At the r2SCAN+rVV10 level, Pb5Sn3 [R3m, No. 160] shows a volume of the unit cell (hexagonal axes, 24 atoms) of 930.2 Å³.
According to r2SCAN+U, CePuO5 [C2/c, No. 15] has a cell volume (28 atoms) of 448.3 Å³.
At the r2SCAN+rVV10 level, Rb2GeO2Se [C2/m, No. 12] shows a cell volume of 592.8 Å³, a number of atoms in the cell of 24 and a volume per atom of 24.70 Å³.
At the SevenNet-0 (machine-learned potential) level, BaNi2Ga2 [I4/mmm, No. 139] shows a unit cell volume of 193.0 Å³, a number of formula units Z of 2 and a volume per atom of 19.30 Å³.
According to PBEsol, La2Y2Zn3Ga [R3m, No. 160] has a volume of the conventional unit cell (hexagonal axes, Z = 3) of 568.0 Å³.
At the LDA level, TaNi6Si4 [P-6m2] shows a unit cell volume (Z = 1) of 125.6 Å³.
According to PBEsol, Ga6PN5 [P31m] has a unit cell volume of 151.0 Å³ and a number of formula units Z of 1.
According to LDA, GeSb2S4 [R-3m, No. 166] has a conventional cell volume (hexagonal axes) of 440.0 Å³, a number of atoms in the cell of 21 and a volume per atom of 20.95 Å³.
According to r2SCAN+D3(BJ)-ATM, BeZn3O4 [I-42m] has a unit cell volume of 163.8 Å³, a number of atoms in the cell of 16 and a volume per atom of 10.24 Å³.
At the PBE level, Ba2ScO3F [P4/nmm] shows a volume of the conventional unit cell (Z = 2) of 239.5 Å³.
According to r2SCAN, Zr8Mo [I4/mmm, No. 139] has a cell volume of 399.0 Å³ and a number of formula units Z of 2.
According to r2SCAN+U, CrO(OH) [Pmn21] has a cell volume V of 62.56 Å³ and a number of formula units Z of 2.
According to HSE06+D3(BJ), H2AlBr5 [P1, No. 1] has a cell volume V (Z = 1) of 215.1 Å³ and a volume per atom of 26.89 Å³.
At the vdW-DF-cx level, BaSrRu2O6 [Amm2, No. 38] shows a unit-cell volume of 252.6 Å³ and a number of formula units Z of 2.
According to PET-MAD-S 1.6 (machine-learned potential), Na2AuAs [Cmcm, No. 63] has a conventional cell volume (16 atoms) of 361.7 Å³ and a volume per atom of 22.61 Å³.
According to r2SCAN, Y6Ru2Al [Immm, No. 71] has a unit cell volume of 920.5 Å³ and a number of atoms in the cell of 36.
At the HISS+SOC level, AuAgCu [I4mm, No. 107] shows a cell volume V of 93.99 Å³ and a number of formula units Z of 2.
At the PET-OMat-S (machine-learned potential) level, Al4NP2As [R3m, No. 160] shows a unit cell volume (hexagonal axes, Z = 3) of 449.8 Å³ and a volume per atom of 18.74 Å³.
At the PBE level, TiMo2Si6 [C222, No. 21] shows a unit-cell volume (18 atoms) of 247.2 Å³.
At the r2SCAN+rVV10 level, YAsO3 [R-3, No. 148] shows a unit cell volume (hexagonal axes, 30 atoms) of 501.9 Å³ and a volume per atom of 16.73 Å³.
According to r2SCAN, Ca2Rh4InSn3 [P-4m2, No. 115] has a volume of the unit cell of 212.8 Å³ and a number of atoms in the cell of 10.
According to PBEsol, CrRuCuIn [P4mm, No. 99] (remark: not the ground state) has a unit cell volume of 58.88 Å³ and a number of formula units Z of 1.
According to r2SCAN+rVV10, Rb2RhS2 [Immm, No. 71] has a conventional cell volume (10 atoms) of 257.5 Å³.
At the PBE level, TaSiC2 [P3m1, No. 156] shows a unit cell volume of 149.3 Å³ and a number of atoms in the cell of 12.
At the optB88-vdW level, Sr2TeI2 [P-3m1] shows a conventional cell volume of 210.8 Å³, a number of atoms in the cell of 5 and a volume per atom of 42.16 Å³.
According to MACE-MPA-0 (machine-learned potential), WRuCo6 [P-6m2] has a volume of the unit cell (8 atoms) of 92.54 Å³ and a volume per atom of 11.57 Å³.
At the r2SCAN level, Nb14WPt [Cmmm] shows a unit cell volume (Z = 2) of 563.2 Å³.
According to r2SCAN, Ag4Zn5Al2 [P2/m, No. 10] has a cell volume V (Z = 1) of 174.7 Å³.
According to r2SCAN+SOC, Ba4SiP [P4/mmm, No. 123] has a cell volume V (6 atoms) of 240.8 Å³ and a volume per atom of 40.14 Å³.
At the PBEsol level, WMoO6 [P4/nmm] shows a volume of the unit cell of 223.1 Å³, a number of atoms in the cell of 16 and a volume per atom of 13.95 Å³.
At the r2SCAN level, Cd2SeS [P3m1, No. 156] shows a unit-cell volume of 108.4 Å³ and a number of formula units Z of 1.
At the r2SCAN level, Ca2CuGe2Si [Fmmm, No. 69] shows a conventional cell volume (Z = 8) of 1008 Å³.